DFT results

At the r2SCAN+rVV10 level, FrNaHgTe2 [Cmme] shows an electrons per atom (filled shells, Hg 5d) of 9.9, a band centre from the valence band top (filled shells, Hg 5d) of -6.62 eV, an electrons per atom (filled shells, Te 5s) of 1.9, a band centre from the valence band top (filled shells, Te 5s) of -9.91 eV, an electrons per atom (filled shells, Te 5p) of 5.0 and a band centre from the valence band top (filled shells, Te 5p) of -0.98 eV.

According to r2SCAN, AlInScY [F-43m] has an electrons per atom (filled shells, In 5p) of 2.3, a band centre from the Fermi level (filled shells, In 5p) of -2.60 eV, an electrons per atom (filled shells, Al 3p) of 2.2 and a band centre from the Fermi level (filled shells, Al 3p) of -2.40 eV.

According to r2SCAN+rVV10, NbTl3S4 [I-43m] has an electrons per atom (filled shells, Tl 6s) of 1.9, a band centre from the valence band top (filled shells, Tl 6s) of -3.64 eV, an electrons per atom (filled shells, Tl 6p) of 1.0, an electrons per atom (filled shells, Nb 4d) of 3.8, an electrons per atom (filled shells, S 3p) of 4.5 and a band centre from the valence band top (filled shells, S 3p) of -1.63 eV.

At the r2SCAN level, AlIn8Mg2 [P4/mmm] shows an electrons per atom (filled shells, In 5s) of 1.3, a band centre from the Fermi level (filled shells, In 5s) of -5.01 eV, an electrons per atom (filled shells, In 5p) of 2.1, a band centre from the Fermi level (filled shells, In 5p) of -3.46 eV, an electrons per atom (filled shells, Al 3p) of 2.1 and a band centre from the Fermi level (filled shells, Al 3p) of -3.85 eV.

According to r2SCAN+U, CoSn(PO4)2 [P21/m] has an electrons per atom (filled shells, P 3p) of 1.1, a band centre from the valence band top (filled shells, P 3p) of -6.04 eV, an electrons per atom (filled shells, O 2p) of 5.0 and a band centre from the valence band top (filled shells, O 2p) of -3.89 eV.

At the r2SCAN+rVV10 level, AsTe [P-3m1] shows an electrons per atom (filled shells, As 4s) of 1.9, a band centre from the Fermi level (filled shells, As 4s) of -11.15 eV, an electrons per atom (filled shells, As 4p) of 3.1, a band centre from the Fermi level (filled shells, As 4p) of -4.34 eV, an electrons per atom (filled shells, Te 5s) of 1.9 and a band centre from the Fermi level (filled shells, Te 5s) of -11.62 eV.

At the r2SCAN+rVV10 level, SnHgAg2Se3S [Cm] shows an electrons per atom (filled shells, Sn 5p) of 2.0, an electrons per atom (filled shells, Se 4p) of 4.7, a band centre from the valence band top (filled shells, Se 4p) of -2.89 eV, an electrons per atom (filled shells, S 3p) of 4.8 and a band centre from the valence band top (filled shells, S 3p) of -3.25 eV.

At the r2SCAN+rVV10 level, C9H5N3 [P21/c] shows an electrons per atom (filled shells, C 2p) of 2.6, a band centre from the valence band top (filled shells, C 2p) of -4.68 eV, an electrons per atom (filled shells, H 1s) of 0.7, a band centre from the valence band top (filled shells, H 1s) of -5.38 eV, an electrons per atom (filled shells, N 2p) of 3.5 and a band centre from the valence band top (filled shells, N 2p) of -3.48 eV.

At the r2SCAN+rVV10 level, TlLuSe2 [R-3m] shows an electrons per atom (filled shells, Se 4p) of 4.6 and a band centre from the valence band top (filled shells, Se 4p) of -2.90 eV.

At the r2SCAN level, ordered Ti3In0.25Ga0.75 [Pmmm] shows an electrons per atom (filled shells, Ti 3d) of 2.9, a band centre from the Fermi level (filled shells, Ti 3d) of -1.30 eV, an electrons per atom (filled shells, In 5s) of 1.2, a band centre from the Fermi level (filled shells, In 5s) of -6.56 eV, an electrons per atom (filled shells, In 5p) of 2.8 and a band centre from the Fermi level (filled shells, In 5p) of -2.52 eV.

According to r2SCAN+rVV10, C15H8Cl2Fe2O7 [P-1] has an electrons per atom (filled shells, O 2p) of 4.4, a band centre from the valence band top (filled shells, O 2p) of -5.76 eV, an electrons per atom (filled shells, Cl 3p) of 5.0 and a band centre from the valence band top (filled shells, Cl 3p) of -3.31 eV.

According to r2SCAN+U, Pu3KRb4O12 [I4/m] has an electrons per atom (filled shells, Rb 4p) of 5.9, a band centre from the valence band top (filled shells, Rb 4p) of -9.44 eV, an electrons per atom (filled shells, K 3p) of 5.9, a band centre from the valence band top (filled shells, K 3p) of -12.03 eV, an electrons per atom (filled shells, Pu 6d) of 1.7 and a band centre from the valence band top (filled shells, Pu 6d) of -3.55 eV.